[r2SCAN] trigonal Fe₂Co₃Sb (space group P-3m1, #164): shear modulus = 82 GPa, Young's modulus = 212 GPa
[MS-B86bl] AlHBrI (space group P-3m1) (remark: doubtful: the gap is so narrow that the bands may be crossed or inverted): computed smallest direct gap = 1.698 eV